Simulation summary

CsAgInF6 (Imma, no. 74) by r²SCAN → volume 18.8 Å³/atom
Hf2Ni3Zn (P4mm) by r²SCAN → formation energy -0.40 eV/atom
Ra2CdSb2 (Ibam, no. 72) by r2SCAN+rVV10 → mean Bader charge (Ra) 1.34 e, mean Bader charge (Cd) 0.15 e, mean Bader charge (Sb) -1.42 e
CaGa2Sb2 (R-3m, no. 166) by r²SCAN → bulk modulus 48 GPa
DyCl3 (Cmcm), at 300 K by r2SCAN+rVV10 → median speed (heat carriers along the best direction) 2.4 km/s, median lifetime (heat carriers along the best direction) 11 ps
ScZrSe2 (Imm2) by HSE06 → sizes of the largest moments within atomic spheres (Zr) 0.17 μB, sizes of the largest moments within atomic spheres (Sc) 0.15 μB
LiMgRhH6 (P-43m, no. 215) by r²SCAN → distance to the next valence band 0.00 eV
KAuCl4 (Cmcm) by HSE06 → calculated least direct gap 2.95 eV, density 3.18 g/cm³, energy above competing phases 15 meV/atom; vs experimental value: KAuCl4 (monoclinic, P21/c): density = 3.75 g/cm³
UVSe3 (Pnma, no. 62) by r²SCAN → vibrational free energy (50 K) 25 meV/atom, vibrational free energy (100 K) 20 meV/atom, vibrational free energy (200 K) -2 meV/atom, vibrational free energy (298 K) -36 meV/atom, vibrational free energy (600 K) -184 meV/atom, vibrational free energy (1000 K) -440 meV/atom
magnesium pyrosulfate (P-1, no. 2), Mg vacancy (V_Mg), site 1a at 0 0 0, in the growth that favours it most by r2SCAN with HSE06 band edges (remark: further charges may be stable) → formation energy with Fermi level at valence band top (charge -1) 4.39 eV, formation energy with Fermi level at valence band top (charge -2) 7.54 eV
H-lanthanum borate (P21/m, no. 11), Be at the B position (Be_B) by r2SCAN with HSE06 band edges → emission width at 300 K (electron capture at charge 0) 0.80 eV
AcScTeO6 (P312, no. 149), -2% uniaxial strain along [0001] by PBEsol+D3(BJ) → volume 14.2 Å³/atom